DFT results

Within HISS, paramontroseite VO2 (Pnma) is found to have a magnetic moment of 0.33 μ_B/atom.
Within r2SCAN with HSE06's shift, amorphous Al43Ge29P19Si9 oxide (remark: a learned potential made the glass) is found to have a calculated Tauc gap of 4.990 eV and a refractive index (633 nm) of 1.594.
RaCaOsO6 (#149) was studied in r2SCAN meta-GGA, where its electron effective mass m* equals 1.60 m_e.
Within r2SCAN+rVV10 with HSE06 band edges, a tetragonal AgInSe2(101)/tetragonal MgF2(110) junction is found to have a hole barrier from AgInSe2 into MgF2 of 5.60 eV and an electron barrier from MgF2 into AgInSe2 of -3.15 eV.